First-principles data

| Crystal | Symmetry | Case | Method | Change of the cell's net moment with one H atom added [μB] |
|---|---|---|---|---|
| Mo2ReGeSi5 | I4mm | interstitial H | r²SCAN | 0.00 |